Calculated properties

When Li₂CaGe₂Te₄ [R3̄m] is calculated with r²SCAN+rVV10, the lowest optical vibration at Γ is 33 cm⁻¹, the highest vibration at Γ, with the longitudinal shift is 343 cm⁻¹ and the mean frequency of the polar vibrations is 40 cm⁻¹.